BiSnCu (P6₃mc), at 2 gigapascals by r²SCAN → volumetric strain -3.651 %